{"compound": "Ti2Mn2Ir2AlSi", "space_group": "P-4m2", "method": "r2SCAN", "volume [Å³ per atom]": 13.2}
{"compound": "Cs2SnS3", "space_group": "C2/m", "method": "r2SCAN+rVV10", "energy above hull [meV/atom]": 0.0, "cohesive energy [eV/atom]": 3.54, "density [g/cm³]": 3.73, "formation energy with spin-orbit coupling [eV/atom]": -1.159}